When Ga₅MnRh₆ (No. 65) is calculated with r²SCAN, the net magnetic moment is 4.69 μB per formula unit.

We ran r²SCAN on HMoNbO₆ (No. 4) and found that its net moment is 0.00 μB/formula unit.

When FeIr₂Sn (No. 225) is calculated with LDA (remark: another spin order may be lower), the total spin moment is 3.53 μB per formula unit.

When Co₄Ni₃Pt (No. 156) is calculated with LDA (remark: another spin order may be lower), the net moment is 8.55 μB/formula unit.

When orpiment (As₂S₃) is calculated with r2SCAN+rVV10, the magnetic moment is 0.00 μB per formula unit.

We ran HSE on CeRu₂Si₂ (No. 139) (remark: in its own antiferromagnetic order) and found that its total spin moment is 0.00 μB per formula unit.

When InLi₃Si₂Zn (No. 186) is calculated with r2SCAN+rVV10, the magnetic moment per formula unit is 0.00 μB.

We ran r²SCAN on Al₅BiMn₄ (No. 129) and found that its total magnetic moment is 0.00 μB per formula unit.

We ran r2SCAN+D4 on S₆Sc₂Ta (No. 12) and found that its magnetic moment is 0.00 μB per formula unit.

When C₂₆Nb₂₁Y₆ (No. 225) is calculated with r²SCAN, the magnetic moment is 0.00 μB per formula unit.

We ran r²SCAN on Cu₅KS₃ (No. 125) and found that its net magnetic moment is 0.00 μB/formula unit.

We ran r2SCAN+rVV10 on HfTe₈ (No. 162) and found that its magnetic moment per formula unit is 0.00 μB.

We ran r2SCAN+rVV10 on GeNa₂Se₄Zr (No. 15) and found that its total magnetic moment is 0.00 μB per formula unit.

When AsCV₂ MAX phase is calculated with HSE, the net magnetic moment is 0.00 μB/formula unit.

When Sr3MnN3 (P63/m) is calculated with HSE (remark: another spin order may be lower), the total spin moment per formula unit is 2.00 μB.

We ran r²SCAN on MoReSe₄ (No. 187) (remark: another spin order may be lower) and found that its total spin moment is 0.99 μB/formula unit.

We ran r²SCAN on B₂RuSc (No. 62) and found that its magnetic moment is 0.00 μB/formula unit.

We ran r2SCAN+U on NaFeF3 (Pnma) and found that its magnetic moment is 0.00 μB per formula unit.

When LaRh₃Sb₂ (No. 12) is calculated with r²SCAN, the total magnetic moment is 0.00 μB per formula unit.

We ran r2SCAN+rVV10 on BiLaO₅Ru (No. 129) and found that its net magnetic moment is 0.00 μB per formula unit.

We ran r²SCAN on KCuZrTe3 (Pnma) and found that its magnetic moment is 0.00 μB per formula unit.

When N₂TaZr₃ (No. 129) is calculated with r²SCAN, the net magnetic moment is 0.00 μB per formula unit.

We ran r²SCAN on AsMnNa (No. 129) and found that its net moment is 0.00 μB/formula unit.

We ran r2SCAN+D4 on Au₂HgO₄ (No. 88) and found that its magnetic moment is 0.00 μB per formula unit.